Computed values

| formula | symmetry | experiment | theory | density [g/cm³] | energy above competing phases [meV/atom] | cohesive energy [eV/atom] |
|---|---|---|---|---|---|---|
| monoclinic Tl<sub>2</sub>GeTe<sub>3</sub> | P2<sub>1</sub>/c | Tl2GeTe3 (orthorhombic): density 7.61 g/cm³ (single crystal, calculated from lattice parameters, X-ray) | r²SCAN+rVV10 | 7.38 | -11 | 2.96 |